Calculated properties

formula; space group; theory; result
As1 K3 Na6 P2; Immm; r2SCAN; cell volume V (Z = 2) 566.6 Å³
BaGaAlTe4; P4/nbm; PET-OMat-S (machine-learned potential); "conventional cell volume 509.4 Å³; number of formula units Z 2; volume per atom 36.39 Å³"
Al1 Ga1 N2; P3m1; PET-OMAD-S (machine-learned potential); "volume of the conventional unit cell 131.1 Å³; number of formula units Z 3; volume per atom 10.93 Å³"
In2Ga3AlSb4As2; Cm; PET-OMat-S (machine-learned potential); unit cell volume (Z = 2) 719.0 Å³
Cu1 Hf1 In1 Pd1; F4̄3m; PBEsol; volume of the conventional unit cell (16 atoms) 263.9 Å³
La1 Pb2 Ru2 Si2 Y1; P1̄; HSEsol; volume of the unit cell (Z = 2) 335.0 Å³
Cu1 Mn3 Po4; P4/nmm; r2SCAN; "cell volume 493.0 Å³; number of formula units Z 2"
alpha-Si3N4; P31c; PET-OMAD-S (machine-learned potential); "conventional cell volume 295.1 Å³; number of atoms in the cell 28"
Ni2Si; Pnma; PET-OMat-S (machine-learned potential); cell volume V (Z = 4) 131.4 Å³
Mo2Ge2C; P63/mmc; r2SCAN; cell volume V (10 atoms) 146.8 Å³
Ag2 Cs2 Hf1 S2 Se2; C2; MACE-MPA-0 (machine-learned potential); cell volume V (18 atoms) 576.7 Å³
Ba3Ge4; P42/mnm; PBEsol; unit cell volume (Z = 4) 832.4 Å³